First-principles data

Within r2SCAN+rVV10 shifted to the HSE06 gap, Ac2 Na1 S6 Ta1 (R-3) is found to have a long-wavelength index of refraction of 2.72, an ε_inf of 7.40, a refractive index at a wavelength of 589 nm of 3.31, an optical anisotropy Δn in the long-wavelength limit of 0.051, a refractive-index anisotropy at 589 nm of 0.456 and an absorption threshold for vertical transitions at α = 1 μm⁻¹ of 2.13 eV.
I2 N2 Pb1 (C2/m) was studied in r2SCAN shifted to the HSE06 gap with spin–orbit coupling, where its long-wavelength index of refraction equals 2.24, its ε_inf equals 5.01, its refractive index at a wavelength of 589 nm equals 2.49, its optical anisotropy Δn in the long-wavelength limit equals 0.142, its refractive-index anisotropy at 589 nm equals 0.250 and its absorption threshold for vertical transitions at α = 1 μm⁻¹ equals 2.64 eV.